First-principles data

Cu₂RhIr (P4mm) by PBEsol → unit cell volume (4 atoms) 50.71 Å³, volume per atom 12.68 Å³